Simulation summary

tetragonal MoO2 (100) covered by HfO2 (010) (Pbca), which rearranged
functional: r2SCAN+rVV10
remark: an idealized interface; this method failed its lab check
reciprocal of the frozen-ion interface capacitance per unit area: 2.8 m²/F
frozen-ion interfacial contribution to the equivalent oxide thickness: 1.0 Å

Tl2TeCl6 (space group Fm-3m), electrons
functional: HSE06 + spin-orbit coupling
Seebeck coefficient (1e+18 cm⁻³ doping, 300 K): -552 μV K⁻¹
Seebeck coefficient (1e+19 cm⁻³ doping, 300 K): -355 μV K⁻¹
Seebeck coefficient (1e+20 cm⁻³ doping, 300 K): -171 μV K⁻¹
Seebeck coefficient (1e+21 cm⁻³ doping, 300 K): -54 μV K⁻¹